Calculated properties

* Mn4OsIrPd4 in Amm2: r2SCAN meta-GGA average volume per atom 14 Å³ per atom
* Li₂MnVF₆ in R3: r2SCAN+U manganese site moment 4.23 μ_B, vanadium site moment -2.27 μ_B
* KAgSe in P4/nmm, (211) slab: r2SCAN+rVV10 surface energy σ 0.5 J/m^2
* ordered Cd₀.₅Zn₀.₅Se in P3m1, point defect Tm_Cd, defect formation energy minimized over growth conditions: r2SCAN+rVV10 with HSE06 band edges midgap formation energy 0.64 eV
* TaPd₂ in Immm, at T = 600 K: r2SCAN meta-GGA median mean free path (MFP) of heat-conducting phonons 6.9 nm, median v_g of heat-carrying phonons 2.2 km/s, κ-weighted median phonon relaxation time 3.4 ps
* SrCaSi(001) covered by V₃B₂(110): r2SCAN+rVV10 with HSE06 band edges (remark: this method failed a lab check: a barrier's change between two metals on one substrate) n-type Schottky barrier height 0.282 eV, p-type Schottky barrier height 0.560 eV
* TaNb₂Ge₆ in C222: r2SCAN meta-GGA rigidity modulus 117 GPa, tensile modulus 282 GPa, Poisson coefficient 0.20, theoretical density 9.19 g cm⁻³, bulk modulus B 156 GPa, universal anisotropy index (5G_V/G_R + K_V/K_R − 6) 0.10
* Cmcm TiSi2(010) on Cmc21 SrBi2Ta2O9(100): r2SCAN+rVV10 closest atomic contact across the interface 1.76 Å, potential step due to the interface dipole -1.64 eV
* CaS₂O₆ in R3: r2SCAN+rVV10 C11 39.9 GPa, C12 20.1 GPa, C13 -1.6 GPa, C33 20.8 GPa, C44 2.2 GPa, C14 -1.5 GPa
* Ga₆SbAs₅ in Cm: r2SCAN+rVV10 computed energy gap 0.3 eV
* Zr₂NiN in Cmcm: r2SCAN meta-GGA mean Bader atomic volume of zirconium 14.0 Å3, mean Bader atomic volume of nickel 17.5 Å3, mean Bader atomic volume of nitrogen 12.4 Å3
* Pb2MgSn2Se5 in R-3m: DFT (PBEsol) computed energy gap 0.0 eV
* BaSr3F8 in Pm-3m, Sr vacancy: HSE06 hybrid DFT (remark: further charges may be stable) transition level ε(-2/-1) measured from the VBM 1.62 eV, transition level ε(-2/-1) measured down from the CBM 7.01 eV
* LiPtTe in F-43m, spin-orbit: if heavy: the bands' velocities (r2SCAN, with PBEsol's spin-orbit correction) unscreened plasma frequency (r2SCAN, spin-orbit corrected where applicable) 5.46 eV
* Lu₂CuO₄ in Cmce, constrained to the La₂CuO₄ lattice: HSE06 hybrid DFT density of states within about 0.4 eV of the Fermi energy 0.141 states/eV per atom
* VTaP₂ in Pmc2₁: DFT (PBEsol) average volume per atom 14 Å³ per atom